formula & space group & system & theory & result \\
\hline
In$_2$AlAs$_3$ & I$\bar{4}$m2, no. 119 & Ge$_\text{As}$ center & r²SCAN+rVV10, against HSE06's band edges & min(E$_T$ − E$_V$, E$_C$ − E$_T$) for the deepest defect level 0.24 eV; acceptor level position above E$_v$ 0.24 eV; classical energy barrier to non-radiative capture at the defect 1.64 eV; acceptor PL peak energy 0.78 eV \\
zinc metagermanate ilmenite & - & Ga$_\text{i}$ center & r²SCAN, against HSE06's band edges & min(E$_T$ − E$_V$, E$_C$ − E$_T$) for the deepest defect level 0.42 eV \\